* H2AsPZrO6 (P3): HSE06+D3 (remark: doubtful) energy relative to the composition-weighted average of H2P2ZrO6 and H2As2ZrO6 in their P-3 forms 3.884 meV/atom